We ran r2SCAN+rVV10 on monolayer PtSeS stacked on monolayer WSe2 and found that its interface binding energy is 16.4 meV/Å^2, its interlayer distance is 3.41 Å and its potential step due to the interface dipole is 0.178 eV.